Computed values

Ga2CrMoO6 in C2/c by r²SCAN+U => valence-band hole effective mass at an angle of 4° to c 5.3 m0, valence-band hole effective mass at an angle of 4° to the reciprocal axis a* 13 m0, hole effective mass along the b axis 14 m0
PaTlCs2F8 in I-4m2 by r2SCAN => in-plane (ab) hole effective mass 3.0 m0
PdBiAgS3 in P212121 by r2SCAN => hole effective mass along the b axis 1.1 m0, c-axis hole effective mass 1.3 m0, hole mass along the a-axis 3.1 m0
MgTiVP3O12 in Cc by r²SCAN+U => valence-band hole effective mass at an angle of 12° to c 6.3 m0, hole effective mass along the b axis 6.8 m0, valence-band hole effective mass at an angle of 12° to the reciprocal axis a* 30 m0